Computed values

Task: estimate the r2SCAN meta-GGA result for YRuB2 in Pnma.
Answer: cell volume V (16 atoms) 198.9 Å³